Computed values

compound	space group	case	functional	result
NbCrFe	No. 38	-	r2SCAN meta-GGA	elastic constant C44 63.8 GPa; elastic constant C55 74.4 GPa; elastic constant C66 70.6 GPa
Hf3Te2(001)/MnPt(001) stack	-	-	r2SCAN+rVV10	work of separation (WoS) 1.26 J m-2; shortest interatomic distance across the interface 2.65 Å; contact potential across the interface -1.09 eV
Ba2Sn2Te	I4/mmm	-	r2SCAN meta-GGA	formation energy -1.13 eV/atom
In4GeSb2Te	No. 121	holes	HSE06 + SOC	(PF/τ)_max (300 K) 4.5 ×10¹⁰ W/(m K² s); (PF/τ)_max (600 K) 15 ×10¹⁰ W/(m K² s); (PF/τ)_max (900 K) 32 ×10¹⁰ W/(m K² s)